crystal & space group & method & result \\
\hline
LiSn$_{3}$Se$_{4}$ & Pm$\bar{3}$m & r2SCAN+rVV10 & volume of the conventional unit cell (Z = 1) 196.1 Å³ \\
w-AlN & - & LDA & volume of the conventional unit cell (Z = 2) 40.85 Å³ \\
InGa5As6 & P3m1 & GFN1-xTB (tight binding) & volume of the conventional unit cell 290.8 Å³; number of formula units Z 1; volume per atom 24.23 Å³ \\
B2 NiSi & Pm-3m & r2SCAN & volume of the conventional unit cell 21.92 Å³; number of formula units Z 1 \\
Re$_{2}$SbS$_{2}$ & P2$_{1}$/m & PBE & volume of the conventional unit cell 187.5 Å³; number of atoms in the cell 10 \\
LaTaN2S & P3m1 & r2SCAN+rVV10 & volume of the conventional unit cell (5 atoms) 80.40 Å³ \\
Am$_{2}$CrGa$_{6}$ & Fm$\bar{3}$m & r2SCAN & volume of the conventional unit cell (Z = 4) 706.7 Å³ \\
Heusler TiFe2Sn & Fm-3m & SCAN & volume of the conventional unit cell 214.2 Å³; number of atoms in the cell 16 \\
ScLuO$_{3}$ & P3m1 & PBE & volume of the conventional unit cell 59.25 Å³; number of atoms in the cell 5 \\
YVO$_{4}$ & Cmcm & SG4 & volume of the conventional unit cell 356.0 Å³; number of atoms in the cell 24 \\
PbHgSe$_{2}$ & R$\bar{3}$m & rSCAN & volume of the conventional unit cell (hexagonal axes) 318.0 Å³; number of formula units Z 3; volume per atom 26.50 Å³ \\
GaCl3 & C2/m & PBE0 & volume of the conventional unit cell (Z = 4) 583.7 Å³; volume per atom 36.48 Å³ \\
4H-SiC & P63mc & WC & volume of the conventional unit cell (Z = 4) 83.15 Å³; volume per atom 10.39 Å³ \\
Li2PdIn & F-43m & r2SCAN+rVV10 & volume of the conventional unit cell (16 atoms) 253.7 Å³ \\
Sc$_{5}$RhPd$_{4}$ & P4/mmm & PBEsol & volume of the conventional unit cell (10 atoms) 171.6 Å³ \\
TlCu$_{2}$VS$_{4}$ & P$\bar{4}$2m & r2SCAN & volume of the conventional unit cell 218.1 Å³; number of atoms in the cell 8 \\
PbBr$_{2}$ & P6$_{3}$mc & r2SCAN+rVV10 & volume of the conventional unit cell 210.7 Å³; number of formula units Z 2 \\
Cs$_{3}$GdCl$_{6}$ & P2$_{1}$/c & PBE & volume of the conventional unit cell (Z = 2) 807.6 Å³ \\
Mg$_{3}$MoO$_{6}$ & R3 & HSE06 & volume of the conventional unit cell (hexagonal axes) 313.2 Å³; number of atoms in the cell 30 \\
ZnSnAsSb & Cc & HSE06 & volume of the conventional unit cell (Z = 4) 455.2 Å³ \\
KHfO$_{3}$ & C2/c & SevenNet-l3i5 (machine-learned potential) & volume of the conventional unit cell 689.0 Å³; number of formula units Z 8 \\
SnGaBO$_{4}$ & Pnma & r2SCAN & volume of the conventional unit cell 339.6 Å³; number of atoms in the cell 28; volume per atom 12.13 Å³ \\
Pd$_{12}$In$_{3}$Pb & Im$\bar{3}$m & LDA & volume of the conventional unit cell (32 atoms) 495.0 Å³ \\
Li6ZnO4 & P42/nmc & r2SCAN & volume of the conventional unit cell 194.5 Å³; number of formula units Z 2 \\